According to r2SCAN meta-GGA, NbP<sub>2</sub>V (space group P-3m1, #164) has a lowest zone-center optical phonon frequency (negative if imaginary) of 224.7 cm⁻¹, a phonon contribution to the basal-plane electrical resistivity at 300 K of 34.24 μΩ cm, a c-axis ρ<sub>e</sub>-ph at 300 K of 30.01 μΩ cm, a dimensionless electron–phonon coupling λ<sub>el</sub>-ph of 0.310 and an electron mean free path λ (300 K) of 5.198 nm.